Calculations on monoclinic Si (space group P2₁/m, monoclinic) with r2SCAN shifted to the HSE06 gap yield a theoretical onset above band gap of 0.62 eV, an onset of direct absorption at 10 per μm of 3.00 eV, a direct absorption at 589 nm of 1.4 per μm and an efficiency of an ideal solar cell 0.5 μm thick by direct absorption of 16.9 %.
Calculations on Li2TlAlTe4 (space group I-4) with HSE yield a theoretical band gap of 1.7 eV.
Calculations on orthorhombic MoCa₃N₄ (space group Pmn2₁, orthorhombic) with r²SCAN yield an electrons per atom (filled shells, Mo 4d) of 3.8, a band centre from the valence band top (filled shells, Mo 4d) of -3.09 eV, an electrons per atom (filled shells, N 2p) of 4.4 and a band centre from the valence band top (filled shells, N 2p) of -1.56 eV.
Calculations on SnV3O9 (space group Cc) with r2SCAN+U and HSE06 yield a largest longitudinal e of 0.12 C/m², a largest longitudinal d of 2.2 pC/N, a largest shear d of 2.4 pC/N, a size of hydrostatic d of 1.8 pC/N, a largest longitudinal g of 29.7 mV m/N and a largest thickness coupling k2 of 0.3 %.
Calculations on cubic AlCoFeV (space group F4̄3m, cubic) with r²SCAN yield a net magnetic moment of 0.2 μB/atom.
With optB86b-vdW, we obtain for cubic InScLiCa (space group F4̄3m, cubic) (remark: without LO-TO splitting) a highest zone-center phonon frequency of 281 cm-1.
With HSE, we obtain for monoclinic Zn₃LiKO₄ (space group Cm, monoclinic) ((001) biaxial strain, ε = +1.5%) a theoretical smallest direct gap of 3.316 eV.
With r²SCAN, we obtain for rock-salt LiBr (space group Fm3̄m, cubic) a density of 3.51 g/cm³, an energy above competing phases of 7 meV/atom and a cohesive energy of 3.19 eV/atom. In experiments on it, the density is 3.464 g/cm³ (NaCl structure) and the cohesive energy is 614 kJ/mol, or 3.18 eV per atom (heats of formation).